Q: What does HSE06 hybrid DFT give for Hf5C4O (space group No. 71)?
A: The cell volume V is 247.6 Å³, the number of formula units Z is 2 and the volume per atom is 12.38 Å³.

Q: What does DFT (PBEsol) give for Rb2ScSbTe4 (space group No. 10)?
A: The cell volume is 277.9 Å³ and the number of atoms in the cell is 8.

Task: estimate the DFT-LDA result for ScSi2 (space group P6/mmm).
Answer: unit-cell volume 48.13 Å³, number of formula units Z 1 and volume per atom 16.04 Å³

Q: What does PET-OMat-S (machine-learned potential) give for Nb6Mo5Rh (space group No. 71)?
A: The unit cell volume (24 atoms) is 403.7 Å³ and the volume per atom is 16.82 Å³.

Task: estimate the PET-OMAD-S (machine-learned potential) result for AuGeSiP3 (space group No. 8).
Answer: cell volume (Z = 2) 235.5 Å³ and volume per atom 19.63 Å³

Task: estimate the PET-OMAD-S (machine-learned potential) result for Y2Pt3PdGa2 (space group P3m1).
Answer: unit-cell volume (8 atoms) 146.0 Å³ and volume per atom 18.25 Å³

Task: estimate the rev-vdW-DF2 result for SnCuO2 (space group No. 8).
Answer: conventional cell volume 236.0 Å³, number of formula units Z 4 and volume per atom 14.75 Å³

Q: What does DFT (PBEsol) give for LaYCu2O4 (space group No. 164)?
A: The cell volume is 131.4 Å³ and the number of atoms in the cell is 8.

Task: estimate the r²SCAN+rVV10 result for LiMg2InO4 (space group No. 65).
Answer: unit cell volume 159.8 Å³ and number of atoms in the cell 16

Q: What does r2SCAN meta-GGA give for Sc5Si2 (space group No. 12)?
A: The unit cell volume (14 atoms) is 303.0 Å³.

Q: What does DFT-LDA give for Cd2SnGeAs4 (space group I-4)?
A: The unit-cell volume is 411.5 Å³ and the number of formula units Z is 2.

Task: estimate the HSE06 hybrid DFT result for Ba5Se4Te (space group No. 87).
Answer: unit-cell volume 757.8 Å³ and number of atoms in the cell 20

Q: What does DFT (PBEsol) give for LaAg5Zn7 (space group C2)?
A: The unit cell volume is 445.6 Å³ and the number of atoms in the cell is 26.

Task: estimate the r²SCAN+rVV10 result for Tl2ICl (space group No. 119).
Answer: cell volume (16 atoms) 545.3 Å³ and volume per atom 34.08 Å³

Q: What does HSE06 hybrid DFT give for Nb2Se3 (space group No. 11)?
A: The cell volume V (Z = 2) is 201.3 Å³.

Task: estimate the DFT (PBE) result for In2GaP2As (space group No. 44).
Answer: volume of the unit cell (12 atoms) 305.4 Å³